DFT results

Crystal; Symmetry; Theory; Result
monoclinic Ga4Al2Sb3N3; Pm; PET-MAD-S 1.6 (machine-learned potential); "volume of the conventional unit cell 228.7 Å³; number of formula units Z 1"
Ca2WAl; P63/m; r2SCAN; "unit cell volume 587.8 Å³; number of atoms in the cell 24"
tetragonal Ti3Zn2In; P4/mmm; r2SCAN+SOC; "unit cell volume 98.62 Å³; number of formula units Z 1"
Y3Mg3Rh2Ir; P-62m; r2SCAN; "cell volume V 185.0 Å³; number of formula units Z 1"
trigonal HfSnS3Se; P3m1; PBE+D3(BJ); "unit cell volume 135.9 Å³; number of formula units Z 1; volume per atom 22.65 Å³"
rhombohedral Hf3ZrC4; R-3m; r2SCAN; "cell volume V (hexagonal axes) 303.4 Å³; number of formula units Z 3; volume per atom 12.64 Å³"
TaNbC; P3m1; r2SCAN; "unit cell volume (3 atoms) 41.93 Å³; volume per atom 13.98 Å³"
orthorhombic ScPdSi; Pnma; PBEsol; "cell volume V (12 atoms) 193.2 Å³; volume per atom 16.10 Å³"